PtNiAl2 [P4/mmm] by HSE03 → V/N 13.1 Å^3/atom
Sr₃SSe₂ [P-3m1], +1% uniaxial strain along [1-100] by DFT-PBEsol → lowest zone-centre optic mode frequency (negative when imaginary) 79.15 cm⁻¹
NbCr₃S₈ [R-3m] by r2SCAN + spin-orbit coupling → orbital contribution to the Nb magnetic moment with spins oriented along the c axis -0.004 Bohr magnetons, orbital contribution to the Nb magnetic moment with spins oriented along the a axis -0.002 Bohr magnetons
orthorhombic BeSiN₂, Be antisite on the Si site (Be_Si), in the growth that favours it most by r2SCAN with HSE06 band edges → defect formation energy ΔHD,q (q = -1, EF = EV) 5.41 eV, defect formation energy ΔHD,q (q = -2, EF = EV) 7.60 eV
Ba₄Sb₃AsO₁₄ [C2/m] by AM05 (remark: doubtful: it includes the strain energy of another functional's geometry) → alloy formation enthalpy from the Imma parent compounds Ba₂Sb₂O₇ and Ba₂As₂O₇ -7.174 meV/atom
Ta₂AcTlO₇ [P4/mmm] by DFT (r2SCAN) → thallium 6s occupation number per atom 1.9, band center ε_6s − E_VBM of occupied Tl states -2.74 eV, thallium 6p occupation number per atom 0.4, band center ε_6p − E_VBM of occupied Tl states -2.65 eV, actinium 6d occupation number per atom 1.0, band center ε_6d − E_VBM of occupied Ac states -2.69 eV
ZnPt₆La₂P [Pmmn] by DFT (r2SCAN) → ε2^inter(3 eV) 11, ε2^inter(5 eV) 7.7
Nb5Ru3 [P4/mmm], neutral Ru vacancy (site 1 of 2), 32-atom cell by DFT (r2SCAN) → mean outward NN displacement Δr around the defect -0.062 Å, largest displacement magnitude among host-lattice atoms 0.116 Å